Computed values

According to r2SCAN+SOC, CB electrons in LaScMoO6 in P312 has a S at carrier concentration 1e+18 cm⁻³ and T = 900 K of -823 uV/K, a S at carrier concentration 1e+19 cm⁻³ and T = 900 K of -625 uV/K, a S at carrier concentration 1e+20 cm⁻³ and T = 900 K of -427 uV/K and a S at carrier concentration 1e+21 cm⁻³ and T = 900 K of -234 uV/K.
According to HSE06+SOC, hole carriers in Cs3SiF7 in P4/mbm has a S at carrier concentration 1e+18 cm⁻³ and T = 900 K of 852 uV/K, a S at carrier concentration 1e+19 cm⁻³ and T = 900 K of 653 uV/K, a S at carrier concentration 1e+20 cm⁻³ and T = 900 K of 455 uV/K and a S at carrier concentration 1e+21 cm⁻³ and T = 900 K of 254 uV/K.